HSE06 with spin–orbit coupling predicts that electrons in KCu3Se2 in C2/m has a Seebeck coefficient at 300 K (doping 1e+18 per cm³) of -301 μV/K, a Seebeck coefficient at 300 K (doping 1e+19 per cm³) of -128 μV/K and a Seebeck coefficient at 300 K (doping 1e+20 per cm³) of -38 μV/K.
r2SCAN with spin–orbit coupling gives electrons as charge carriers in ordered Hf₀.₂₅Zr₀.₇₅O₂ in P1̄ a Seebeck coefficient at 300 K (doping 1e+18 per cm³) of -611 μV/K, a Seebeck coefficient at 300 K (doping 1e+19 per cm³) of -413 μV/K, a Seebeck coefficient at 300 K (doping 1e+20 per cm³) of -222 μV/K and a Seebeck coefficient at 300 K (doping 1e+21 per cm³) of -69 μV/K.
r2SCAN with spin–orbit coupling predicts that electrons as charge carriers in CuInZrS₃ in Cmcm (remark: The undoped crystal's own electrons and holes change the coefficient by 10 μV/K or more up to 10¹⁸ per cm³ at 600 K and up to 10¹⁹ at 900 K, and the second set's often at heavier doping and lower temperature too. Those values hang on the gap, and on giving electrons and holes the same relaxation time. r2SCAN usually makes a gap too narrow. HSE06 gives these bands a gap of 1.14 eV) has a Seebeck coefficient at 300 K (doping 1e+18 per cm³) of -568 μV/K, a Seebeck coefficient at 300 K (doping 1e+19 per cm³) of -374 μV/K, a Seebeck coefficient at 300 K (doping 1e+20 per cm³) of -201 μV/K and a Seebeck coefficient at 300 K (doping 1e+21 per cm³) of -52 μV/K.
HSE06 with spin–orbit coupling predicts that electrons as charge carriers in CaSn₂O₅ in P1̄ has a Seebeck coefficient at 300 K (doping 1e+18 per cm³) of -351 μV/K, a Seebeck coefficient at 300 K (doping 1e+19 per cm³) of -167 μV/K and a Seebeck coefficient at 300 K (doping 1e+20 per cm³) of -47 μV/K.
HSE06 with spin–orbit coupling gives electrons as charge carriers in La₃AsS₆ in Cmc2₁ a Seebeck coefficient at 300 K (doping 1e+18 per cm³) of -615 μV/K, a Seebeck coefficient at 300 K (doping 1e+19 per cm³) of -418 μV/K, a Seebeck coefficient at 300 K (doping 1e+20 per cm³) of -227 μV/K and a Seebeck coefficient at 300 K (doping 1e+21 per cm³) of -64 μV/K.
HSE06 with spin–orbit coupling gives holes in ZnIn2SnSb4 in I-42m a Seebeck coefficient at 300 K (doping 1e+18 per cm³) of 383 μV/K, a Seebeck coefficient at 300 K (doping 1e+19 per cm³) of 197 μV/K and a Seebeck coefficient at 300 K (doping 1e+20 per cm³) of 67 μV/K.
HSE06 with spin–orbit coupling predicts that free holes in BaMg₂P₂ in P3̄m1 has a Seebeck coefficient at 300 K (doping 1e+18 per cm³) of 542 μV/K, a Seebeck coefficient at 300 K (doping 1e+19 per cm³) of 348 μV/K, a Seebeck coefficient at 300 K (doping 1e+20 per cm³) of 176 μV/K and a Seebeck coefficient at 300 K (doping 1e+21 per cm³) of 61 μV/K.
HSE06 with spin–orbit coupling gives electrons as charge carriers in La₆ZnGe₂S₁₄ in P3 a Seebeck coefficient at 300 K (doping 1e+18 per cm³) of -526 μV/K, a Seebeck coefficient at 300 K (doping 1e+19 per cm³) of -330 μV/K and a Seebeck coefficient at 300 K (doping 1e+20 per cm³) of -148 μV/K.
HSE06 with spin–orbit coupling gives free holes in D022 NbAl₃ a Seebeck coefficient at 300 K (doping 1e+18 per cm³) of -6 μV/K, a Seebeck coefficient at 300 K (doping 1e+19 per cm³) of -6 μV/K, a Seebeck coefficient at 300 K (doping 1e+20 per cm³) of -4 μV/K and a Seebeck coefficient at 300 K (doping 1e+21 per cm³) of 35 μV/K.
r2SCAN with spin–orbit coupling gives free holes in Tb₂O₂Te in I4/mmm a Seebeck coefficient at 300 K (doping 1e+18 per cm³) of 625 μV/K, a Seebeck coefficient at 300 K (doping 1e+19 per cm³) of 427 μV/K, a Seebeck coefficient at 300 K (doping 1e+20 per cm³) of 233 μV/K and a Seebeck coefficient at 300 K (doping 1e+21 per cm³) of 69 μV/K.
r2SCAN with spin–orbit coupling predicts that holes in NaNiIO6 in P312 (remark: The holes are so heavy that they may hop rather than move in bands, which the calculation assumes) has a Seebeck coefficient at 300 K (doping 1e+18 per cm³) of 730 μV/K, a Seebeck coefficient at 300 K (doping 1e+19 per cm³) of 532 μV/K, a Seebeck coefficient at 300 K (doping 1e+20 per cm³) of 337 μV/K and a Seebeck coefficient at 300 K (doping 1e+21 per cm³) of 168 μV/K.
HSE06 with spin–orbit coupling gives free holes in Li₂AgGe in R3̄m a Seebeck coefficient at 300 K (doping 1e+18 per cm³) of 3 μV/K, a Seebeck coefficient at 300 K (doping 1e+19 per cm³) of 3 μV/K and a Seebeck coefficient at 300 K (doping 1e+20 per cm³) of 3 μV/K.
HSE06 with spin–orbit coupling predicts that electrons as charge carriers in BiZn₂VO₆ in P1̄ has a Seebeck coefficient at 300 K (doping 1e+18 per cm³) of -730 μV/K, a Seebeck coefficient at 300 K (doping 1e+19 per cm³) of -532 μV/K, a Seebeck coefficient at 300 K (doping 1e+20 per cm³) of -334 μV/K and a Seebeck coefficient at 300 K (doping 1e+21 per cm³) of -139 μV/K.
r2SCAN with spin–orbit coupling predicts that electrons as charge carriers in Ba₂GeP₂ in P2₁/c (remark: The undoped crystal's own electrons and holes change the coefficient by 10 μV/K or more up to 10¹⁸ per cm³ at 600 K and up to 10¹⁹ at 900 K, and the second set's often at heavier doping and lower temperature too. Those values hang on the gap, and on giving electrons and holes the same relaxation time. r2SCAN usually makes a gap too narrow. HSE06 gives these bands a gap of 0.94 eV) has a Seebeck coefficient at 300 K (doping 1e+18 per cm³) of -518 μV/K, a Seebeck coefficient at 300 K (doping 1e+19 per cm³) of -323 μV/K, a Seebeck coefficient at 300 K (doping 1e+20 per cm³) of -151 μV/K and a Seebeck coefficient at 300 K (doping 1e+21 per cm³) of -35 μV/K.
HSE06 with spin–orbit coupling gives electrons as charge carriers in RbCdBr₃ in Pnma a Seebeck coefficient at 300 K (doping 1e+18 per cm³) of -353 μV/K, a Seebeck coefficient at 300 K (doping 1e+19 per cm³) of -168 μV/K and a Seebeck coefficient at 300 K (doping 1e+20 per cm³) of -49 μV/K.
r2SCAN with spin–orbit coupling predicts that holes in MgCd2ZnTe4 in I-4 has a Seebeck coefficient at 300 K (doping 1e+18 per cm³) of 487 μV/K, a Seebeck coefficient at 300 K (doping 1e+19 per cm³) of 292 μV/K, a Seebeck coefficient at 300 K (doping 1e+20 per cm³) of 121 μV/K and a Seebeck coefficient at 300 K (doping 1e+21 per cm³) of 36 μV/K.